Simulation summary

## RbGaBP2O8(OH) (space group P21/c, #14)
r2SCAN results
electron mass (at 3° from the normal to the ab plane): 0.49 m_e
electron mass (at 3° from a): 0.53 m_e
electron mass (along b): 0.59 m_e